Q: What does r²SCAN+D4 give for AlSiS (R-3m) (orbitals: Al S Si)?
A: The theoretical smallest direct bandgap minus fundamental bandgap of an isolated layer is 0.70 eV, the ionisation energy of a free-standing layer is 4.78 eV, the ΔE<sub>vac</sub> across an isolated layer is 0.00 eV, the theoretical ΔE<sub>g</sub> (free-standing 1L − bulk) is 0.14 eV and the net magnetic moment per unit area of a freestanding monolayer is 0 μB per nm².